Computed values

Within r²SCAN, CaMgSe₂ in R3m is found to have a nearest neighbours (Mg–Se) of 2.75 Å and a nearest neighbours (Ca–Se) of 2.95 Å. Within r2SCAN+rVV10, C6H18Cl4P2Re in P21/c is found to have a nearest neighbours (C–H) of 1.09 Å, a nearest neighbours (C–P) of 1.81 Å and a nearest neighbours (Re–Cl) of 2.34 Å. Within r²SCAN, AgPdInO₄ in Imma is found to have a nearest neighbours (Pd–O) of 2.03 Å, a nearest neighbours (In–O) of 2.17 Å and a nearest neighbours (Ag–O) of 2.25 Å. Within r2SCAN+rVV10, C9H16BF4FeN5O3 in Cc is found to have a nearest neighbours (C–H) of 1.08 Å, a nearest neighbours (O–N) of 1.14 Å, a nearest neighbours (C–N) of 1.35 Å, a nearest neighbours (B–F) of 1.40 Å and a nearest neighbours (Fe–N) of 1.66 Å. Within r2SCAN+rVV10, C₂₆H₂₄CuF₂N₄O₈ in P-1 is found to have a nearest neighbours (C–C) of 1.38 Å and a nearest neighbours (Cu–O) of 1.94 Å. Within r2SCAN+U, Mo4O4(PO4)5 in Cc is found to have a nearest neighbours (P–O) of 1.49 Å and a nearest neighbours (Mo–O) of 1.66 Å. KPa(PO₄)₂ in P-3 was studied in r²SCAN, where its nearest neighbours (P–O) equals 1.48 Å, its nearest neighbours (Pa–O) equals 2.17 Å and its nearest neighbours (K–O) equals 3.11 Å. Within r2SCAN+U, MgFeSnF₆ in C2 is found to have a nearest neighbours (Fe–F) of 1.98 Å, a nearest neighbours (Mg–F) of 1.98 Å and a nearest neighbours (Sn–F) of 2.28 Å. Hf₂CoPt in Cmcm was studied in r²SCAN, where its nearest neighbours (Hf–Pt) equals 2.72 Å and its nearest neighbours (Hf–Co) equals 2.75 Å. Fr2HfSe3 in Cmcm was studied in r2SCAN+rVV10, where its nearest neighbours (Hf–Se) equals 2.47 Å and its nearest neighbours (Fr–Se) equals 3.66 Å. Within r²SCAN, Rh2IrZn in P4/mmm is found to have a nearest neighbours (Rh–Zn) of 2.66 Å and a nearest neighbours (Rh–Ir) of 2.67 Å. La₂ScSb₃ in C2/m was studied in r2SCAN+rVV10, where its nearest neighbours (Sc–Sb) equals 3.03 Å and its nearest neighbours (La–Sb) equals 3.16 Å.